Computed values

Y4AsN3 (space group Pm-3m, cubic) | HSE12 (remark: doubtful: the cell and its end members may not have kept one structure) | mixing energy relative to YN and YAs in the Fm-3m structure: 446.7 meV per atom